Simulation summary

crystal  symmetry  functional  DOS within ~0.4 eV of EF [states/eV per atom]  highest zone-center phonon frequency of the computed cell [1/cm]  mixing energy relative to TiTe₂ and TiSe₂ in the P-3m1 structure [meV atom⁻¹]
Se₅TeTi₃  #157  r2SCAN+D3(BJ)  0.336  303.1  4.588